Computed values

AsSe$_{2}$ [C2/m] / r2SCAN with spin–orbit coupling (remark: The undoped crystal's own electrons and holes change the coefficient by 10 μV/K or more up to 10¹⁹ per cm³ at 900 K, and the second set's often at heavier doping and lower temperature too. Those values hang on the gap, and on giving electrons and holes the same relaxation time. r2SCAN usually makes a gap too narrow. HSE06 gives these bands a gap of 1.06 eV) / intrinsic thermopower along the most conductive direction at 600 K: 61 μV K⁻¹ / intrinsic thermopower along the most conductive direction at 900 K: 34 μV K⁻¹ / intrinsic thermopower along the second most conductive direction at 600 K: 104 μV K⁻¹ / intrinsic thermopower along the second most conductive direction at 900 K: 87 μV K⁻¹ / intrinsic S at T = 600 K along the principal axis with the smallest σ: -712 μV K⁻¹ / intrinsic S at T = 900 K along the principal axis with the smallest σ: -487 μV K⁻¹
ScRhAu$_{2}$(100) surface [I$\bar{4}$m2], t$_{film}$ = 4.0 Å / BLYP (remark: doubtful) / mean density of states in a window of roughly ±0.2 eV centred on E$_{F}$: 0.442 states/eV per atom
CaAu$_{2}$SnSe$_{4}$ [I222] / HSE06 with spin–orbit coupling / undoped electrical conductivity over relaxation time at 900 K: 8.6e-05 ×10¹⁸ per Ω m s
La$_{6}$Ag$_{2}$Au [P$\bar{3}$m1] / r²SCAN / B$_{0}$: 44 GPa
cubic AlP, conduction electrons / HSE06 with spin–orbit coupling / thermoelectric power (TEP) at 900 K with doping of 1e+18 per cubic centimetre: -603 μV K⁻¹ / thermoelectric power (TEP) at 900 K with doping of 1e+19 per cubic centimetre: -405 μV K⁻¹ / thermoelectric power (TEP) at 900 K with doping of 1e+20 per cubic centimetre: -216 μV K⁻¹ / thermoelectric power (TEP) at 900 K with doping of 1e+21 per cubic centimetre: -80 μV K⁻¹
Ag2CuPTe4 [I-4] / r2SCAN with spin–orbit coupling (remark: The undoped crystal's own electrons and holes change the coefficient by 10 μV/K or more up to 10¹⁹ per cm³ at 300 K, up to 10²⁰ at 600 K and up to 10²⁰ at 900 K, and the second set's often at heavier doping and lower temperature too. Those values hang on the overlap, and on giving electrons and holes the same relaxation time. r2SCAN can close a real gap. HSE06 gives these bands a gap of 0.37 eV) / intrinsic a-axis thermopower at 300 K: -11 μV K⁻¹ / intrinsic a-axis thermopower at 600 K: -4 μV K⁻¹ / intrinsic a-axis thermopower at 900 K: 6 μV K⁻¹ / undoped c-axis Seebeck coefficient at 300 K: 20 μV K⁻¹ / undoped c-axis Seebeck coefficient at 600 K: 51 μV K⁻¹ / undoped c-axis Seebeck coefficient at 900 K: 87 μV K⁻¹
YTh$_{2}$P$_{3}$ [Immm] / r²SCAN / minimum Y–P interatomic distance: 2.87 Å / minimum Th–P interatomic distance: 2.90 Å
Ag$_{6}$AsPS$_{8}$ [Pm], -2.4% axial strain along [100] at fixed cross-section / HSE06 / calculated minimum direct band gap: 1.887 eV / strain energy: 3.310 meV atom⁻¹ / uniaxial stress (+ tensile, − compressive): -1.940 GPa
KPrTe$_{2}$(10$\bar{1}$4) [R$\bar{3}$m] with a RuAl(110) [Pm$\bar{3}$m] overlayer, lattice match 2 / r2SCAN+rVV10 (remark: this method failed a lab check: work of separation) / work of interfacial separation: 1.35 J m-2
NaTl$_{5}$I$_{6}$ [C2/m] / r2SCAN+rVV10 / energy above the convex hull: 22 meV atom⁻¹ / cohesion energy: 2.63 eV atom⁻¹ / theoretical density: 6.18 g/cm3 / heat of formation with spin-orbit effects included: -0.755 eV atom⁻¹
TiSe [P$\bar{6}$m2] / r²SCAN / modulus of elasticity in shear: 85.8 GPa / elastic modulus (E): 209 GPa / transverse contraction ratio: 0.22 / theoretical density: 6.16 g/cm3 / bulk modulus: 121 GPa / elastic anisotropy index Aᵁ: 0.57
HfZrO$_{4}$ [Pc], defect pair of a silicon dopant on a hafnium site and interstitial oxygen, ordered alloy structure / HSE06 / pairing energy for Si$_{\mathrm{Hf}}^{0}$ + O$_{\mathrm{i}}^{0}$ ⇌ (Si$_{\mathrm{Hf}}$–O$_{\mathrm{i}}$)$^{0}$ (energy cost of separating the pair): 0.91 eV / pairing energy for Si$_{\mathrm{Hf}}^{0}$ + O$_{\mathrm{i}}^{2-}$ ⇌ (Si$_{\mathrm{Hf}}$–O$_{\mathrm{i}}$)$^{2-}$ (energy cost of separating the pair): 0.96 eV
Cs$_{2}$FeVS$_{4}$ [Fddd] / r2SCAN+rVV10 / hole mass along the a-axis: 8.6 m₀
C$_{16}$H$_{15}$NOS [Cc] / r2SCAN+rVV10 / electron effective mass along the c axis: 1.6 m₀ / electron m* (∥ b): 35 m₀
SrGe2O5 [Cmce] / r²SCAN / energy above the convex hull: 19 meV atom⁻¹ / cohesion energy: 5.21 eV atom⁻¹ / theoretical density: 5.68 g/cm3
cubic double perovskite Pb$_{2}$MgWO$_{6}$, conduction electrons / r2SCAN with spin–orbit coupling / thermoelectric power (TEP) at 900 K with doping of 1e+18 per cubic centimetre: -782 μV K⁻¹ / thermoelectric power (TEP) at 900 K with doping of 1e+19 per cubic centimetre: -584 μV K⁻¹ / thermoelectric power (TEP) at 900 K with doping of 1e+20 per cubic centimetre: -387 μV K⁻¹ / thermoelectric power (TEP) at 900 K with doping of 1e+21 per cubic centimetre: -204 μV K⁻¹
ZrSnF6 [P2/c] / r2SCAN+rVV10 / conduction-band effective mass: 1.50 m₀
Sr$_{3}$YZn$_{4}$(110) surface [P4/mmm], t$_{film}$ = 10.6 Å / HISS (remark: doubtful: it includes the strain energy of another functional's geometry) / surface energy σ: 0.64 J m-2
NaEuAsS4 [Ama2] / r²SCAN / average Na Bader charge: 0.87 e / average Eu Bader charge: 1.59 e / average As Bader charge: 1.14 e / average S Bader charge: -0.90 e
Cu$_{2}$ZnGeSe$_{4}$(101) [I$\bar{4}$2m] with a CuGaSe$_{2}$(101) [I$\bar{4}$2d] overlayer / r2SCAN+rVV10 with HSE06 band edges / valence band lineup (CuGaSe$_{2}$ measured from Cu$_{2}$ZnGeSe$_{4}$): -0.283 eV / conduction band lineup (CuGaSe$_{2}$ measured from Cu$_{2}$ZnGeSe$_{4}$): 0.286 eV
Na2MgB4N4H20 [I41/a], electrons / HSE06 with spin–orbit coupling / thermoelectric power (TEP) at 300 K with doping of 1e+18 per cubic centimetre: -521 μV K⁻¹ / thermoelectric power (TEP) at 300 K with doping of 1e+19 per cubic centimetre: -325 μV K⁻¹ / thermoelectric power (TEP) at 300 K with doping of 1e+20 per cubic centimetre: -146 μV K⁻¹ / thermoelectric power (TEP) at 300 K with doping of 1e+21 per cubic centimetre: -35 μV K⁻¹
Al$_{2}$TiBr$_{8}$ [Pnnm] / r2SCAN+U+rVV10 / square root of the per-axis mean-square displacement (MSD) of Al at 298 K: 0.151 Å / square root of the per-axis mean-square displacement (MSD) of Ti at 298 K: 0.149 Å / square root of the per-axis mean-square displacement (MSD) of Br at 298 K: 0.168 Å
V$_{4}$WMn$_{3}$ [P4/mmm] / r²SCAN / V-3d N(E$_{F}$) per eV per V atom: 0.38 / W-5d N(E$_{F}$) per eV per W atom: 0.24 / Mn-3d N(E$_{F}$) per eV per Mn atom: 0.28
EuCrAmSnO6 [F-43m] / r2SCAN+U / unscreened Drude ħω_p: 0.81 eV / lowest plasmon excitation energy: 0.72 eV / width of the transparent region above the plasmon frequency: 2.68 eV / solar-weighted absorptance of an optically thick sample: 86 % / visible light transmittance of a 10 nm film: 93 % / average interband contribution to Im(ε) in the 800–2500 nm range: 0.67